{"formula": "Cs2RbVF6", "sg": "R-3m", "xc": "r2SCAN+U shifted to the HSE06 gap", "RI (long-wavelength limit)": 1.50, "high-frequency relative permittivity": 2.25, "RI at 589 nm": 1.51, "Abbe number": 82, "lowest photon energy with direct absorption coefficient α_dir ≥ 1 μm⁻¹ [eV]": 7.38, "calculated absorption edge offset above Eg [eV]": 3.70}
{"formula": "FeZr3F15", "sg": "R-3c", "xc": "r2SCAN+U shifted to the HSE06 gap", "RI (long-wavelength limit)": 1.60, "high-frequency relative permittivity": 2.57, "RI at 589 nm": 1.62, "long-wavelength birefringence": 0.006, "birefringence at 589 nm": 0.006, "Abbe number": 59}
{"formula": "Li2Mg2TeO6", "sg": "C2/m", "xc": "r2SCAN shifted to the HSE06 gap", "RI (long-wavelength limit)": 1.73, "high-frequency relative permittivity": 2.99, "RI at 589 nm": 1.75, "long-wavelength birefringence": 0.052, "birefringence at 589 nm": 0.054, "Abbe number": 52}
{"formula": "La2NiAlO6", "sg": "C2/m", "xc": "r2SCAN+U shifted to the HSE06 gap", "RI (long-wavelength limit)": 2.30, "high-frequency relative permittivity": 5.27, "RI at 589 nm": 2.56, "long-wavelength birefringence": 0.289, "birefringence at 589 nm": 0.342, "lowest photon energy with direct absorption coefficient α_dir ≥ 1 μm⁻¹ [eV]": 2.24}
{"formula": "Cs3TlTh2Te6", "sg": "C2/m", "xc": "r2SCAN+rVV10 shifted to the HSE06 gap", "RI (long-wavelength limit)": 2.54, "high-frequency relative permittivity": 6.45, "RI at 589 nm": 2.99, "long-wavelength birefringence": 0.227, "birefringence at 589 nm": 0.632, "lowest photon energy with direct absorption coefficient α_dir ≥ 1 μm⁻¹ [eV]": 2.16}
{"formula": "C3H6N8", "sg": "P-1", "xc": "r2SCAN+rVV10 shifted to the HSE06 gap", "RI (long-wavelength limit)": 1.80, "high-frequency relative permittivity": 3.23, "RI at 589 nm": 1.83, "long-wavelength birefringence": 0.427, "birefringence at 589 nm": 0.462, "Abbe number": 33}
{"formula": "SrPtWO6", "sg": "P312", "xc": "r2SCAN shifted to the HSE06 gap", "RI (long-wavelength limit)": 2.18, "high-frequency relative permittivity": 4.75, "RI at 589 nm": 2.27, "long-wavelength birefringence": 0.241, "birefringence at 589 nm": 0.285, "Abbe number": 16}
{"formula": "In2VBr5", "sg": "Fmm2", "xc": "r2SCAN+U+rVV10 shifted to the HSE06 gap", "RI (long-wavelength limit)": 2.07, "high-frequency relative permittivity": 4.28, "RI at 589 nm": 2.19, "long-wavelength birefringence": 0.059, "birefringence at 589 nm": 0.073, "lowest photon energy with direct absorption coefficient α_dir ≥ 1 μm⁻¹ [eV]": 2.35}
{"formula": "Rb(NH3)2I", "sg": "C2/c", "xc": "r2SCAN+rVV10 shifted to the HSE06 gap", "RI (long-wavelength limit)": 1.65, "high-frequency relative permittivity": 2.74, "RI at 589 nm": 1.68, "long-wavelength birefringence": 0.040, "birefringence at 589 nm": 0.045, "Abbe number": 31}
{"formula": "C30H20Cl2", "sg": "P-1", "xc": "r2SCAN+rVV10 shifted to the HSE06 gap", "RI (long-wavelength limit)": 2.05, "high-frequency relative permittivity": 4.20, "RI at 589 nm": 2.54, "long-wavelength birefringence": 0.771, "birefringence at 589 nm": 1.744, "lowest photon energy with direct absorption coefficient α_dir ≥ 1 μm⁻¹ [eV]": 2.30}
{"formula": "BaIn2CrF8", "sg": "P-1", "xc": "r2SCAN+U shifted to the HSE06 gap", "RI (long-wavelength limit)": 1.64, "high-frequency relative permittivity": 2.68, "RI at 589 nm": 1.67, "long-wavelength birefringence": 0.080, "birefringence at 589 nm": 0.095, "Abbe number": 31}
{"formula": "Tl2PdPt3S6", "sg": "P-3m1", "xc": "r2SCAN shifted to the HSE06 gap", "RI (long-wavelength limit)": 4.13, "high-frequency relative permittivity": 17.1, "RI at 589 nm": 2.66, "long-wavelength birefringence": 0.133, "birefringence at 589 nm": 0.036, "lowest photon energy with direct absorption coefficient α_dir ≥ 1 μm⁻¹ [eV]": 0.84}
{"formula": "C12H10MnN2O6", "sg": "C2/c", "xc": "r2SCAN+rVV10 shifted to the HSE06 gap", "RI (long-wavelength limit)": 1.82, "high-frequency relative permittivity": 3.32, "RI at 589 nm": 1.89, "long-wavelength birefringence": 0.350, "birefringence at 589 nm": 0.411, "Abbe number": 13}
{"formula": "Fe5Sb(PO4)6", "sg": "P1", "xc": "r2SCAN+U shifted to the HSE06 gap", "RI (long-wavelength limit)": 1.78, "high-frequency relative permittivity": 3.16, "RI at 589 nm": 1.83, "long-wavelength birefringence": 0.026, "birefringence at 589 nm": 0.028, "lowest photon energy with direct absorption coefficient α_dir ≥ 1 μm⁻¹ [eV]": 2.85}
{"formula": "ZnInGaSe2S2", "sg": "C2", "xc": "r2SCAN shifted to the HSE06 gap", "RI (long-wavelength limit)": 2.44, "high-frequency relative permittivity": 5.96, "RI at 589 nm": 2.61, "long-wavelength birefringence": 0.032, "birefringence at 589 nm": 0.040, "lowest photon energy with direct absorption coefficient α_dir ≥ 1 μm⁻¹ [eV]": 2.62}
{"formula": "CaLaAuTe3", "sg": "Cmcm", "xc": "r2SCAN+rVV10 shifted to the HSE06 gap", "RI (long-wavelength limit)": 3.07, "high-frequency relative permittivity": 9.43, "RI at 589 nm": 3.70, "long-wavelength birefringence": 0.091, "birefringence at 589 nm": 0.088, "lowest photon energy with direct absorption coefficient α_dir ≥ 1 μm⁻¹ [eV]": 1.70}